VSi2O6 [C2/c, No. 15] | r2SCAN+U | volume: 11.4 Å³ per atom
CaLu2O4 [Pnma], (001) surface, ending in O over O and Ca, from the bulk band edges | hybrid DFT (HSE06) | surface electron affinity: 1.33 eV
PdNb2 [Fmmm, No. 69] | DFT (r2SCAN) (remark: metallic, and in good metals electrons carry most of the heat) | bulk over shear modulus: 2.90 | longitudinal sound speed: 5.41 km/s | transverse sound speed: 2.63 km/s | mean sound speed: 2.96 km/s | Debye temperature: 344 K | minimum lattice thermal conductivity: 0.91 W/(m K)
In3Co2Ti3 [P-62m, No. 189] | DFT (r2SCAN) | magnetic moment: 0.00 μB per atom
SrSn3Br8 [R-3m] | r2SCAN+rVV10 | nearest neighbours (Sn–Br): 2.99 Å | nearest neighbours (Sr–Br): 3.04 Å
Ni2CoCa4C5 [C2/m, No. 12] | DFT (r2SCAN) | mean spins with what they induce (Co): 1.09 μB
In3Te4 [R-3m, No. 166] | DFT (LDA) | density of states within about 0.2 eV of the Fermi level: 0.212 states/eV per atom
TcSn2La12SrO24 [P-1, No. 2] | DFT (r2SCAN) (remark: the magnetic order is undecided) | largest atomic moment: 1.93 μB | magnetisation: 0.05 T | lead of parallel spins over the best other order: 0.0 meV per magnetic atom
NpCrNaO6 [C2/c, No. 15] | hybrid DFT (HSE06) | theoretical least direct gap: 2.32 eV | theoretical band gap with spin-orbit coupling: 2.18 eV
Sn2Mg3Ba [C2/m, No. 12] | HSE06 + SOC | undoped Seebeck coefficient (third, 300 K): 9 μV/K | undoped Seebeck coefficient (third, 600 K): 2 μV/K | undoped Seebeck coefficient (third, 900 K): 29 μV/K
Cd3Gd [P63/mmc, No. 194] | DFT (r2SCAN) (remark: metallic, and in good metals electrons carry most of the heat) | bulk over shear modulus: 3.49 | longitudinal sound speed: 3.12 km/s | transverse sound speed: 1.42 km/s | mean sound speed: 1.60 km/s | Debye temperature: 166 K | minimum lattice thermal conductivity: 0.40 W/(m K)
Gd2Ni2In [Cmmm], (111) surface | DFT (r2SCAN) | work function: 3.51 eV
LaSe2 [P21/c, No. 14], (10-1) facet, terminated by La over Se, from the bulk band edges | hybrid DFT (HSE06) | surface ionization energy: 4.51 eV
Ba6Sb3P [P21/c, No. 14] | r2SCAN+rVV10 | field gradient Vzz (P): 1.81 ×10²¹ V/m² | field gradient's asymmetry (P): 0.44
Mn4Pt15Al [P4/mmm] | DFT (r2SCAN) | volume: 14.9 Å³ per atom
BiTeO4 [C2, No. 5], vacancy on the O sublattice, growth environment most conducive to this defect, lattice site 4c (0.1, 0.3, 0.36) | r2SCAN with HSE06 band edges (remark: further charges may be stable) | formation energy with Fermi level in mid gap: 0.83 eV